Computed values

SOGGA11 run on FeIn [No. 65] finished: unit cell volume = 231.3 Å³, number of atoms in the cell = 12
DFT (r2SCAN) run on TaMoV₂C₂ [No. 6] finished: cell volume V (Z = 1) = 71.80 Å³